Calculated properties

Formula & Symmetry & System & Method & Remark & Result \\
\hline
C$_{14}$H$_{12}$N$_2$O$_2$ & Pc & - & r²SCAN+rVV10 & - & convex hull distance ΔE$_{hull}$ 219 meV atom⁻¹; crystal binding energy relative to isolated atoms 5.16 eV atom⁻¹; mass per unit volume 1.42 g/cm³ \\
CuInLa$_2$Se$_5$ & Cmc2$_1$ & - & r2SCAN & - & heat of formation -1.51 eV atom⁻¹ \\
B$_3$Co$_{10}$Ga & Fm-3m & - & r2SCAN & - & density of states at the Fermi energy 0.92 per eV per atom \\
CoSi$_2$Zr$_3$ & Pnma & - & r2SCAN & - & average Zr Bader charge 1.41 e; average Co Bader charge -1.24 e; average Si Bader charge -1.50 e \\
CoMn$_2$Pd$_9$ & P4/mmm & - & PBEsol+DMFT & - & largest lasting magnetic moment of any d shell in the paramagnetic regime 4.084 μB; largest instantaneous d-shell moment m$_{inst}$ 4.168 μB \\
ilmenite-type O$_3$SnZn & R-3 & Li-on-Zn substitution & r²SCAN with HSE06 band edges & further charges may be stable & no-phonon line energy for electron trapping by the defect in charge state 0 2.53 eV; Franck-Condon shift d$_{FC}$ for capture of an electron by a center of charge 0 1.01 eV; mean phonon energy ħω for electron capture at q = 0 51 meV; lower bound on the Huang–Rhys factor S for electron capture in charge state 0 19.8; classical energy barrier to non-radiative electron capture by the defect in charge state 0 0.57 eV; emission maximum assuming radiative electron capture by a center of charge 0 1.52 eV \\
BiSb$_2$ & Cm & - & r²SCAN+rVV10 & - & Bi-6s N(E$_F$) per eV per Bi atom 0.008; Bi-6p N(E$_F$) per eV per Bi atom 0.027; Sb-5s N(E$_F$) per eV per Sb atom 0.008; Sb-5p N(E$_F$) per eV per Sb atom 0.042 \\
Cs$_3$S$_6$Tb$_2$U & C2/m & - & HSE06 & 4f levels left out & calculated energy band gap 0.75 eV \\